{"compound": "Au1 K2", "space_group": "No. 225", "method": "r2SCAN meta-GGA", "width of the clear window above the lowest plasmon [eV]": 0.69, "width of the hyperbolic range of photon energy [eV]": 0.00, "chroma C*": 62, "lightness L*": 75, "redness a*": -18, "yellowness b*": 60}
{"compound": "Cl2 Lu2 N1", "space_group": "No. 164", "method": "r²SCAN+rVV10, from the optical spectrum", "plasma energy of the free electrons [eV]": 3.71}